Nd2Si2O7 [C2/m] / r²SCAN, from the elastic constants / polycrystalline longitudinal sound velocity: 6.15 km s⁻¹ / shear-wave speed in the polycrystal: 2.86 km s⁻¹ / ΘD (elastic): 373 K